Computed values

Ti8Sn4ON3 (space group P-3m1); DFT-r2SCAN; ε2 at 0.5 eV excluding the intraband (Drude) term: 57; ε2 at 0.75 eV excluding the intraband (Drude) term: 41; ε2 at 1 eV excluding the intraband (Drude) term: 31; ε2 at 1.25 eV excluding the intraband (Drude) term: 28; ε2 at 1.5 eV excluding the intraband (Drude) term: 21; ε2 at 2 eV excluding the intraband (Drude) term: 18
amorphous SiO2–B2O3–Al2O3 (57.1 mol% SiO2, 23.6 mol% B2O3, 19.3 mol% Al2O3); DFT-r2SCAN (remark: a learned potential made the glass); static k value: 4.132